Cu2Se3 (R-3m) was studied in r²SCAN+D3(BJ), where its volume of the unit cell (hexagonal axes) equals 260.3 Å³ and its number of atoms in the cell equals 15.

PtPb4 (P4/nbm) was studied in PET-OMAD-S (machine-learned potential), where its volume of the conventional unit cell equals 268.7 Å³, its number of formula units Z equals 2 and its volume per atom equals 26.87 Å³.

CoAgAl₅ (#160) was studied in EAM (force field) (remark: doubtful: it relaxed to a cell whose proportions differ from the given one's by over 8%), where its volume of the conventional unit cell (hexagonal axes) equals 332.5 Å³ and its number of formula units Z equals 3.

YRh₃B₂ (#191) was studied in hybrid DFT (HSE06), where its unit cell volume (Z = 1) equals 77.34 Å³.

InBSb2 (P-4m2) was studied in DFT (r2SCAN), where its cell volume equals 206.6 Å³, its number of atoms in the cell equals 8 and its volume per atom equals 25.82 Å³.

B1 CsF was studied in PET-MAD-S 1.6 (machine-learned potential), where its volume of the conventional unit cell (8 atoms) equals 217.9 Å³.

Within r²SCAN+rVV10, TaSn₃S₅Te₃ (#6) is found to have a volume of the conventional unit cell of 321.2 Å³, a number of atoms in the cell of 12 and a volume per atom of 26.77 Å³.

Within r²SCAN+rVV10, GaSn₂Br₅ (#14) is found to have a conventional cell volume of 1018 Å³ and a number of atoms in the cell of 32.

AlB2N3 (P-3m1) was studied in r²SCAN+D3(BJ), where its cell volume V (12 atoms) equals 132.6 Å³.

Within MACE-MPA-0 (machine-learned potential), YAlO3 (Pnma) is found to have a volume of the conventional unit cell (Z = 4) of 209.6 Å³ and a volume per atom of 10.48 Å³.

Within DFT (LDA), Li₂SrO₂ (#164) is found to have a unit-cell volume of 57.68 Å³ and a number of formula units Z of 1.

Within DFT (r2SCAN), Hg₂Zn₃Te₅ (#160) is found to have a unit-cell volume (hexagonal axes) of 937.0 Å³, a number of formula units Z of 3 and a volume per atom of 31.23 Å³.

Within PET-OMat-S (machine-learned potential), Ti₃Pt₂Cu₂Al (#25) is found to have a cell volume (8 atoms) of 120.9 Å³.

Within r²SCAN+rVV10, AlSiP₃ (#62) is found to have a unit cell volume of 353.2 Å³, a number of formula units Z of 4 and a volume per atom of 17.66 Å³.

Sn₃Ge₅Pb₆ (#8) was studied in PET-MAD-S 1.6 (machine-learned potential), where its unit-cell volume equals 932.4 Å³ and its number of atoms in the cell equals 28.

CePdGa6 (P4/mmm) was studied in DFT (r2SCAN) (remark: doubtful), where its volume of the unit cell (8 atoms) equals 148.9 Å³ and its volume per atom equals 18.62 Å³.

Y₄Co₂Pd (#12) was studied in hybrid DFT (HSE06), where its unit cell volume equals 302.6 Å³, its number of atoms in the cell equals 14 and its volume per atom equals 21.61 Å³.

Within DFT (r2SCAN), Ca₃NiGa₂ (#62) is found to have a conventional cell volume (24 atoms) of 603.6 Å³.

Within SOGGA, Na₂GeN₂ (#139) is found to have a cell volume V of 160.5 Å³, a number of atoms in the cell of 10 and a volume per atom of 16.05 Å³.

Within DFT-PBE, TiMo (#65) is found to have a cell volume V of 64.33 Å³ and a number of atoms in the cell of 4.

Ca₂Y₂ZnN₄ (#139) was studied in r²SCAN+rVV10, where its unit cell volume equals 271.3 Å³ and its number of formula units Z equals 2.

WTaIr₂Co₄ (#38) was studied in PET-OMat-S (machine-learned potential), where its cell volume V equals 207.8 Å³, its number of atoms in the cell equals 16 and its volume per atom equals 12.99 Å³.

HoPtGe (#62) was studied in DFT (r2SCAN), where its volume of the conventional unit cell equals 228.5 Å³ and its number of formula units Z equals 4.

Within rev-vdW-DF2, Al₄Se₃S (#156) is found to have a volume of the unit cell of 195.2 Å³ and a number of formula units Z of 1.